Compound, Symmetry, System, Functional, Remark, Result
intermetallic VPd2, Immm, "double counting: fixed, bands: r2scan, kelvin: 600", r2SCAN+DMFT at 600 K with a fixed double counting, -, "magnetic ions' share of the states at the poorer edge of the gap by DMFT, taken as 0 if there is no gap or a wide band sets it 0.00 %"
Cr2Mn3Si3O12, Ia-3d, -, r2SCAN+U, -, largest atomic moment 4.39 μB; magnetisation 1.20 T; lead of parallel spins over the best other order 1 meV per magnetic atom
Pd3NiSr4B4N4, P-42m, -, r²SCAN, -, volume 14.4 Å³ per atom
sodium tin bromide, P21, -, HSE06, -, theoretical band gap 3.04 eV
ordered MoS0.5SeTe0.5, Cm, "nanosheet, thickness of 2 layers", r2SCAN+rVV10, doubtful, surface electron affinity 4.26 eV
iridium indium germanide (IrInGe), Pnma, -, r²SCAN, -, interband ε2 (0.5 eV) 74; interband ε2 (0.75 eV) 49; interband ε2 (1 eV) 32; interband ε2 (1.25 eV) 26; interband ε2 (1.5 eV) 20; interband ε2 (2 eV) 15
PbMnBr6, P-31m, -, HSE06, -, sizes of the largest moments within atomic spheres (Mn) 3.59 μB
intermetallic ScAuZn4, P6/mmm, -, r²SCAN, -, width of hyperbolic range 0.00 eV; mean interband ε2 from 800 to 2500 nm 51